Simulation summary

| compound | space group | functional | remark | result |
|---|---|---|---|---|
| Sn2VO6 | P42/mnm | PET-OMat-S (machine-learned potential) | not the ground state | cell volume V 212.5 Å³; number of atoms in the cell 18 |
| In5Ga2As2Sb5 | R3m | MACE-MPA-0 (machine-learned potential) | - | unit cell volume (hexagonal axes) 1364 Å³; number of atoms in the cell 42 |
| CuIrTi2Hf2 | P4/mmm | r²SCAN+SOC | - | unit cell volume 101.2 Å³; number of formula units Z 1 |
| tetragonal PtS | - | r2SCAN | - | volume of the conventional unit cell (4 atoms) 74.69 Å³; volume per atom 18.67 Å³ |
| Ni6CoMn | R-3m | PBEsol | - | cell volume V (hexagonal axes) 257.2 Å³; number of formula units Z 3; volume per atom 10.72 Å³ |
| Co2La3O9 | Cc | r²SCAN+U | - | conventional cell volume 647.9 Å³; number of formula units Z 4 |
| NiAs-type SnAu | - | BLYP | - | unit cell volume (4 atoms) 104.3 Å³ |
| Ir3Ru3MoTi | P4mm | PBEsol | - | unit cell volume 112.0 Å³; number of formula units Z 1 |
| double perovskite NbScBa2O6 | - | MACE-MPA-0 (machine-learned potential) | - | unit-cell volume (40 atoms) 577.4 Å³ |
| CuLi2As | F-43m | r2SCAN | - | conventional cell volume 208.7 Å³; number of formula units Z 4; volume per atom 13.04 Å³ |
| C12H4I4O2S4 | P-1 | optPBE-vdW | - | conventional cell volume 461.2 Å³; number of formula units Z 1 |
| CdZnS2 | P-4m2 | AM05 | - | cell volume V 89.71 Å³; number of atoms in the cell 4; volume per atom 22.43 Å³ |